Calculated properties

r2SCAN+U predicts that BeNiPdO4 (Imma) has a total magnetic moment per atom of 0.00 μB/atom. DFT (r2SCAN) gives zinc diarsenide (P2$_1$/c, #14) (at 300 kelvin) a κ$_L$ along a in a single 100 nm grain of 3.6 W/m-K, a grain-interior phonon thermal conductivity parallel to b at 100 nm grain size of 3.6 W/m-K and a phonon thermal conductivity in the c direction inside one 100 nm grain of 5.5 W/m-K. r2SCAN+rVV10 gives the 57Fe Mössbauer spectrum of C$_{18}$H$_{10}$FeN$_4$ (P$\bar{1}$, #2) a Fe isomer shift δ (vs. α-Fe) of 0.39 mm/s, a quadrupole splitting (QS) at the Fe site of 1.64 mm/s, an electric field gradient V$_{zz}$ at Fe of 9.39 ×10²¹ V/m² and a η$_Q$(Fe) of 0.54. DFT (r2SCAN) gives the (10$\bar{1}$0) surface of NaTb(SO$_4$)$_2$·H$_2$O (P3$_1$21, #152) (top layer O, then O and O, from the bulk band edges) (remark: 4f levels left out) an E$_{vac}$ − E$_{CBM}$ of 1.48 eV. DFT (r2SCAN) gives GdCd11O7NS4 (P1) (remark: the magnetic order is undecided) a largest atom-resolved magnetic moment of 6.80 μ_B, a volume magnetization μ$_{0M}$ of 0.18 T and an E(lowest non-FM order) − E(FM) of 0.0 meV per magnetic atom. DFT (r2SCAN) gives Sc$_5$Au$_4$Sn intermetallic (P4/mmm, #123) a Drude plasma energy ħΩ_p of 4.24 eV, a root-mean-square Fermi velocity of 4.54 ×10⁵ m/s, a product of resistivity and mean free path of 13.8 ×10⁻¹⁶ Ω m², a lowest plasma frequency ω$_p$ of 3.26 eV, a max. plasma freq. of 4.65 eV and a ρλ product along the best axis of 11.6 ×10⁻¹⁶ Ω m². hybrid DFT (HSE06) predicts that Nb$_2$Mo$_2$S$_3$Se$_5$ (P3m1, #156) has a density of electronic states g(E) within roughly 0.4 eV on either side of the Fermi level of 0.371 states/eV per atom. r2SCAN+U gives Sr$_4$FePtO$_8$ (strontium iron platinum oxide) (Cmmm, #65) a single-crystal elastic constant C44 of 61.7 GPa, a single-crystal elastic constant C55 of 58.0 GPa and a single-crystal elastic constant C66 of 61.4 GPa. DFT (r2SCAN) gives Ti$_3$Os intermetallic (Immm, #71) a density of 8.79 g/cc, a formation energy with respect to competing phases of 3 meV atom⁻¹, an E$_{coh}$ of 5.98 eV per atom and a density of states at the Fermi energy of 1.02 per eV per atom. r2SCAN with HSE06 band edges predicts that Be on In's site in ZnInGaO4 (R3m) (remark: further charges may be stable) has an unpaired electron number in the q = +3 state of 0.00, an unpaired electron number in the q = +2 state of 1, an unpaired electron number in the q = 0 state of 1 and an unpaired electron number in the q = -1 state of 0.00. PET-OMat-S (machine-learned potential) gives TiPtZn intermetallic (P4mm, #99) a G$_{Hill}$ of 65.01 GPa, a Young's modulus E in the Hill approximation of 168.2 GPa, an elastic stiffness constant C$_{11}$ of 218.6 GPa, an elastic stiffness constant C$_{12}$ of 94.23 GPa, an elastic stiffness constant C$_{13}$ of 102.6 GPa and an elastic stiffness constant C$_{33}$ of 187.0 GPa. r2SCAN+rVV10 predicts that manganese silicon telluride (P$\bar{3}$1c, #163) has a B$_0$ of 39 GPa. DFT (r2SCAN) predicts that La$_4$NiAu$_3$ intermetallic (Pmm2, #25) has a volume-specific absorption cross-section σ$_{abs}$/V of a small sphere in H₂O (400–700 nm) of 25 μm²/μm³ and a volume-specific absorption cross-section σ$_{abs}$/V of a small sphere in H₂O (700–1350 nm) of 6.1 μm²/μm³. r2SCAN with spin–orbit coupling predicts that electrons in UOF4 (R3m) (remark: The electrons are so heavy that they may hop rather than move in bands, which the calculation assumes) has a Seebeck coefficient (1e+18 cm⁻³ doping, 300 K) of -801 uV/K, a Seebeck coefficient (1e+19 cm⁻³ doping, 300 K) of -603 uV/K, a Seebeck coefficient (1e+20 cm⁻³ doping, 300 K) of -405 uV/K and a Seebeck coefficient (1e+21 cm⁻³ doping, 300 K) of -207 uV/K. HSE06 with spin–orbit coupling gives dithallium oxide (R$\bar{3}$m, #166) a ratio of electrical conductivity to relaxation time at 600 K without doping of 0.0050 ×10¹⁸ per Ω m s and a ratio of electrical conductivity to relaxation time at 900 K without doping of 0.15 ×10¹⁸ per Ω m s. r2SCAN with HSE06 band edges gives the point defect H$_{\mathrm{i}}$ in brownmillerite Sr$_2$In$_2$O$_5$ (Ima2, #46) a (+/-) charge transition level above the VBM of 2.17 eV and a (+/-) charge transition level below the CBM of 0.13 eV. DFT (r2SCAN) predicts that Ti$_5$Cu$_2$Ga$_5$ intermetallic (C2/m, #12) has a titanium 3d density of states at the Fermi energy per eV per titanium atom of 0.97, a copper 3d density of states at the Fermi energy per eV per copper atom of 0.13, a gallium 4s density of states at the Fermi energy per eV per gallium atom of 0.013 and a gallium 4p density of states at the Fermi energy per eV per gallium atom of 0.14. DFT (r2SCAN) gives Y$_4$RhGa$_3$ intermetallic (Pmm2, #25) a single-crystal elastic constant C11 of 94.7 GPa, a single-crystal elastic constant C12 of 66.2 GPa, a single-crystal elastic constant C13 of 64.5 GPa, a single-crystal elastic constant C22 of 93.9 GPa, a single-crystal elastic constant C23 of 59.3 GPa and a single-crystal elastic constant C33 of 112 GPa. DFT (r2SCAN) gives Hf3CrCo8 (R3m) a density of 11 g/cc. DFT (r2SCAN) gives VNi6Rh2 (C2/m) an average Bader charge of V of 1.21 e, an average Bader charge of Ni of -0.03 e and an average Bader charge of Rh of -0.52 e. GW (G0W0 from r2SCAN) predicts that NbVO$_5$ (niobium vanadium oxide) (P4/nmm, #129) has a computed band gap E$_g$ of 3.40 eV. DFT-PBEsol predicts that orthorhombic barium metatitanate (shear strain of +3% between the [010] and [001] directions) has a minimum optical phonon frequency ω$_{min}$ at the Γ point (imaginary modes negative) of -78.48 1/cm, an average high-frequency dielectric constant of 6.082 and a polarization-averaged long-wavelength refractive index of 2.466. Experimentally, unstrained BaTiO3 (P4mm) has an electronic permittivity of 5.76 (square of refractive index). Experimentally, unstrained BaTiO3 (orthorhombic, Amm2) has a refractive index of 2.395 (at 589 nm, least principal value). PBEsol+DMFT predicts that the (10-10) surface of Pd5Ni (R32) (4.0 Å film) has a largest local d moment surviving at long times in the paramagnet of 0.942 μ_B and a largest instantaneous d-shell magnetic moment of 1.045 μ_B. hybrid DFT (HSE06) predicts that the (100) surface of CaScO(AsO4) (C2/c) (ending in O over O and CaScOAs, from the bulk band edges) has an E$_{vac}$ − E$_{CBM}$ of 2.68 eV.